Computed values

## LaMg3Si2 (P6/mmm)
PET-OMAD-S (machine-learned potential) results
volume of the unit cell (Z = 1): 128.8 Å³

## zinc blende ZnSe (No. 216)
MACE-MPA-0+D3(BJ) (machine-learned potential) results
volume of the unit cell (Z = 4): 182.6 Å³